DFT results

compound	symmetry	theory	result
Ga8 In1 Ru3 Y3	#221	r2SCAN meta-GGA	yttrium 4d occupation number per atom 2.3; centroid of the occupied Y 4d PDOS (EF = 0) -2.60 eV; ruthenium 4d occupation number per atom 7.4; centroid of the occupied Ru 4d PDOS (EF = 0) -2.03 eV; indium 5s occupation number per atom 1.1; centroid of the occupied In 5s PDOS (EF = 0) -5.29 eV
EuPb3	Pm-3m	r2SCAN meta-GGA	lead 6p occupation number per atom 2.3; centroid of the occupied Pb 6p PDOS (EF = 0) -2.39 eV
SrAg6In6	Immm	r2SCAN meta-GGA	silver 4d occupation number per atom 9.8; centroid of the occupied Ag 4d PDOS (EF = 0) -5.22 eV; indium 5s occupation number per atom 1.3; centroid of the occupied In 5s PDOS (EF = 0) -5.48 eV; indium 5p occupation number per atom 2.3; centroid of the occupied In 5p PDOS (EF = 0) -3.08 eV
double perovskite Sr2YbSbO6	-	r2SCAN meta-GGA	antimony 5p occupation number per atom 1.1; occupied Sb 5p band centre relative to the VBM -4.71 eV; oxygen 2p occupation number per atom 5.1; occupied O 2p band centre relative to the VBM -2.33 eV
TiPt14Cu	P4/mmm	r2SCAN meta-GGA	titanium 3d occupation number per atom 2.7; centroid of the occupied Ti 3d PDOS (EF = 0) -3.08 eV; platinum 5d occupation number per atom 8.9; centroid of the occupied Pt 5d PDOS (EF = 0) -3.48 eV; copper 3d occupation number per atom 9.7; centroid of the occupied Cu 3d PDOS (EF = 0) -2.31 eV
Ga1 Pt6 Si1	#121	r2SCAN meta-GGA	silicon 3p occupation number per atom 2.6; centroid of the occupied Si 3p PDOS (EF = 0) -5.61 eV
F4 Fe1 Sr1	#140	r2SCAN+U	iron 3d occupation number per atom 6.1; occupied Fe 3d band centre relative to the VBM -3.49 eV; fluorine 2p occupation number per atom 5.8; occupied F 2p band centre relative to the VBM -4.54 eV
C4H14CaN2O7	#2	r2SCAN+rVV10	carbon 2p occupation number per atom 2.3; occupied C 2p band centre relative to the VBM -5.19 eV; oxygen 2p occupation number per atom 4.9; occupied O 2p band centre relative to the VBM -3.19 eV; nitrogen 2p occupation number per atom 4.1; occupied N 2p band centre relative to the VBM -3.86 eV
F6 Rb2 Tc1	#164	r2SCAN meta-GGA	rubidium 4p occupation number per atom 6.0; occupied Rb 4p band centre relative to the VBM -8.97 eV; technetium 4d occupation number per atom 4.5; occupied Tc 4d band centre relative to the VBM -3.21 eV; fluorine 2p occupation number per atom 5.6; occupied F 2p band centre relative to the VBM -3.90 eV
Ti5Si2C3	R-3m	r2SCAN meta-GGA	titanium 3d occupation number per atom 2.8; centroid of the occupied Ti 3d PDOS (EF = 0) -2.84 eV; silicon 3p occupation number per atom 2.9; centroid of the occupied Si 3p PDOS (EF = 0) -3.25 eV; carbon 2p occupation number per atom 3.3; centroid of the occupied C 2p PDOS (EF = 0) -3.51 eV
Mo2 Nb1	#139	r2SCAN meta-GGA	niobium 4d occupation number per atom 4.1; centroid of the occupied Nb 4d PDOS (EF = 0) -2.38 eV; molybdenum 4d occupation number per atom 5.2; centroid of the occupied Mo 4d PDOS (EF = 0) -2.47 eV
Ce2 Cs3 S6 Tl1	#12	r2SCAN+rVV10	cesium 5p occupation number per atom 5.9; occupied Cs 5p band centre relative to the VBM -8.47 eV; thallium 6s occupation number per atom 1.9; occupied Tl 6s band centre relative to the VBM -3.86 eV; thallium 6p occupation number per atom 1.0; cerium 5d occupation number per atom 2.1
Br1 Ca2 H2 I1 O2	#8	r2SCAN meta-GGA	bromine 4p occupation number per atom 5.8; occupied Br 4p band centre relative to the VBM -1.72 eV
F1 Fe1 O4 Se1	#15	r2SCAN+U	iron 3d occupation number per atom 5.6; occupied Fe 3d band centre relative to the VBM -5.59 eV; selenium 4p occupation number per atom 1.4; occupied Se 4p band centre relative to the VBM -5.45 eV; oxygen 2p occupation number per atom 4.9; occupied O 2p band centre relative to the VBM -2.31 eV
Ba3Ga10GeO20	C2/m	r2SCAN meta-GGA	germanium 4s occupation number per atom 0.6; occupied Ge 4s band centre relative to the VBM -7.04 eV; germanium 4p occupation number per atom 0.9; occupied Ge 4p band centre relative to the VBM -3.96 eV; oxygen 2p occupation number per atom 5.0; occupied O 2p band centre relative to the VBM -1.96 eV
lithium hydride (LiH)	#225	r2SCAN meta-GGA	hydrogen 1s occupation number per atom 1.6; occupied H 1s band centre relative to the VBM -2.01 eV
Au3 Pd1 Sn4 Sr2	#115	r2SCAN meta-GGA	tin 5p occupation number per atom 3.1; centroid of the occupied Sn 5p PDOS (EF = 0) -3.00 eV
Ti3Zn2Ga4	C2/m	r2SCAN meta-GGA	gallium 4p occupation number per atom 2.7; centroid of the occupied Ga 4p PDOS (EF = 0) -3.85 eV
Cd1 Ce2 N2 Se2	#137	r2SCAN meta-GGA	nitrogen 2p occupation number per atom 3.6; occupied N 2p band centre relative to the VBM -1.99 eV; selenium 4p occupation number per atom 4.9; occupied Se 4p band centre relative to the VBM -2.05 eV
Ga1 Mg14 Zn1	#38	r2SCAN meta-GGA	zinc 3d occupation number per atom 10; centroid of the occupied Zn 3d PDOS (EF = 0) -7.46 eV; gallium 4s occupation number per atom 1.8; centroid of the occupied Ga 4s PDOS (EF = 0) -6.11 eV; gallium 4p occupation number per atom 3.6; centroid of the occupied Ga 4p PDOS (EF = 0) -2.72 eV
C17H18N2O	#2	r2SCAN+rVV10	nitrogen 2p occupation number per atom 3.4; occupied N 2p band centre relative to the VBM -6.47 eV
Br5 Cd1 Rb1 Sr1	#15	r2SCAN+rVV10	rubidium 4p occupation number per atom 6.0; occupied Rb 4p band centre relative to the VBM -8.96 eV; cadmium 4d occupation number per atom 10; occupied Cd 4d band centre relative to the VBM -6.92 eV; bromine 4p occupation number per atom 5.7; occupied Br 4p band centre relative to the VBM -0.97 eV
Ba2Rh3Ir2B4	Fmmm	r2SCAN meta-GGA	boron 2p occupation number per atom 2.5; centroid of the occupied B 2p PDOS (EF = 0) -3.74 eV
Ba1 P3	#12	r2SCAN meta-GGA	barium 5p occupation number per atom 6.0; occupied Ba 5p band centre relative to the VBM -13.53 eV; phosphorus 3p occupation number per atom 3.8; occupied P 3p band centre relative to the VBM -3.65 eV
C8H10BrN3O2	Cc	r2SCAN+rVV10	nitrogen 2p occupation number per atom 3.7; occupied N 2p band centre relative to the VBM -5.76 eV; bromine 4p occupation number per atom 5.7; occupied Br 4p band centre relative to the VBM -0.29 eV
Al5 Ni1 Zr2	#55	r2SCAN meta-GGA	zirconium 4d occupation number per atom 3.5; centroid of the occupied Zr 4d PDOS (EF = 0) -2.31 eV; nickel 3d occupation number per atom 8.9; centroid of the occupied Ni 3d PDOS (EF = 0) -1.64 eV; aluminum 3p occupation number per atom 2.1; centroid of the occupied Al 3p PDOS (EF = 0) -3.36 eV
Cu8 In3 Zr1	#160	r2SCAN meta-GGA	indium 5p occupation number per atom 2.6; centroid of the occupied In 5p PDOS (EF = 0) -3.91 eV
Fr1 I5 Rb4	#166	r2SCAN+rVV10	rubidium 4p occupation number per atom 6.0; occupied Rb 4p band centre relative to the VBM -9.38 eV; iodine 5p occupation number per atom 5.7; occupied I 5p band centre relative to the VBM -0.43 eV
Bi3 Ca4 F2 Sr2	#139	r2SCAN+rVV10	bismuth 6s occupation number per atom 1.8; centroid of the occupied Bi 6s PDOS (EF = 0) -11.75 eV; bismuth 6p occupation number per atom 4.9; centroid of the occupied Bi 6p PDOS (EF = 0) -3.22 eV; fluorine 2p occupation number per atom 5.8; centroid of the occupied F 2p PDOS (EF = 0) -8.96 eV
AgGa(SeO4)2	P-3	r2SCAN meta-GGA	silver 4d occupation number per atom 10; occupied Ag 4d band centre relative to the VBM -0.64 eV; gallium 4s occupation number per atom 0.5; occupied Ga 4s band centre relative to the VBM -7.91 eV; gallium 4p occupation number per atom 0.8; occupied Ga 4p band centre relative to the VBM -5.96 eV
C13H17NO3	#9	r2SCAN+rVV10	nitrogen 2p occupation number per atom 3.8; occupied N 2p band centre relative to the VBM -5.16 eV
Al1 Ba1 In1	#62	r2SCAN meta-GGA	aluminum 3p occupation number per atom 2.5; centroid of the occupied Al 3p PDOS (EF = 0) -2.42 eV